Computed values

Mn-Rh-Zn compound MnRh3Zn4 (P4/mmm, #123) by DFT-r2SCAN → cell volume V 108.4 Å³, number of formula units Z 1, volume per atom 13.55 Å³
CuMgS2 (C2/m) by DFT-PBEsol → volume of the unit cell 135.1 Å³, number of formula units Z 2
TaNbW2As8 (tantalum niobium tungsten arsenide) (Cm, #8) by PET-MAD-S 1.6 (machine-learned potential) → conventional cell volume (24 atoms) 425.1 Å³
Pt-Ni-Cu compound PtNiCu6 (P4/mmm, #123) by DFT-PBEsol → volume of the conventional unit cell 93.10 Å³, number of formula units Z 1